Computed values

CsNa2BiBr6 (R3); HSE06+BSE; ground-state direct-exciton binding energy 1.238 eV; lowest dipole-allowed exciton energy 3.365 eV; refractive index at λ = 589 nm from the Bethe–Salpeter equation 2.142
NbNi₄Ge₂ (No. 136); DFT-r2SCAN; absorption cross section per unit volume of a small sphere in water from 400 to 700 nm 17 μm²/μm³; absorption cross section per unit volume of a small sphere in water from 700 to 1350 nm 5.1 μm²/μm³
C₁₃H₁₉NO₇ (No. 4); r²SCAN+rVV10 shifted to the HSE06 gap; refractive index along the b axis at 589 nm 1.56; refractive index at 589 nm at 5° to the c axis 1.69; RI at 589 nm (almost normal to the bc plane) 1.81
barium calcium carbonate (No. 150), substitutional Ho impurity at the Ca site (HoCa), in the growth environment that most promotes this defect; r²SCAN with HSE06 band edges; defect formation energy E^f for a mid-gap Fermi level 0.36 eV
RbFeRuCl6 (C2); r²SCAN+U+rVV10; b-axis hole effective mass 5.9 m_0; m*h (2° off [10−1]) 12 m_0; m*h (7° off [101]) 22 m_0
Sr2Mn(PO4)(P2O7) (P21/c), (001) surface, ending in half a plane of O over half a plane of O and P; r²SCAN+U; surface formation energy 0.81 J/m²
In₁₂Ga₄Ir₂O₁₅ (No. 34), O vacancy (VO), direct coordinates 0.2 0.56 0.23, Wyckoff symbol 4c; DFT-HSE06 (remark: By its imaginary polar vibration the perfect crystal would distort at 0 K, and these numbers are for the undistorted form); (2+/0) level relative to the valence band maximum 1.49 eV; (2+/0) level's depth below the conduction band minimum 0.90 eV
beta-lithium aluminum hydride; r²SCAN+rVV10; F_vib including zero-point energy at 50 K 146 meV/atom; F_vib including zero-point energy at 100 K 145 meV/atom; F_vib including zero-point energy at 200 K 139 meV/atom; F_vib including zero-point energy at 298 K 130 meV/atom; F_vib including zero-point energy at 600 K 76 meV/atom; F_vib including zero-point energy at 1000 K -38 meV/atom
Tl₂VO₃ (No. 62); DFT-HSE06 (remark: without scattering by spins); κ_lat (a axis, 300 K, HSE06 BTE) 0.41 W/m-K; b-axis lattice thermal conductivity at 300 K (HSE06, phonon BTE) 1.11 W/m-K; κL,c (300 K, BTE, HSE06) 0.38 W/m-K; HSE06-BTE average κ_lat at 300 K with no isotope scattering 0.63 W/m-K; κL along the highest-κL direction (BTE, HSE06, 300 K) 1.11 W/m-K
C₄H₁₀N₈O₈ (No. 14); r²SCAN+rVV10; electron DOS effective mass 9.7 m_0; effective DOS Nc (T = 300 K) 7.5e+20 cm⁻³; energy of the next conduction band above the lowest one 0.00 eV; effective hole mass 4.2 m_0; DOS effective mass m*_DOS (holes) 3.8 m_0; effective density of states for holes at T = 300 K 1.8e+20 cm⁻³
Cs₂LiBiF₆(210) (No. 225); DFT-r2SCAN; surface formation energy 0.27 J/m²
Sr2RuH6 (Fm-3m), electrons; r²SCAN + SOC; Seebeck coefficient at 300 K and a carrier concentration of 1e+18 cm⁻³ -551 uV/K; Seebeck coefficient at 300 K and a carrier concentration of 1e+19 cm⁻³ -354 uV/K; Seebeck coefficient at 300 K and a carrier concentration of 1e+20 cm⁻³ -170 uV/K; Seebeck coefficient at 300 K and a carrier concentration of 1e+21 cm⁻³ -50 uV/K